DFT results

Crystal & Theory & Total magnetic moment per formula unit [μB] \\
\hline
Ba$_{2}$GdSbO$_{6}$ double perovskite & PBE & 0.00 \\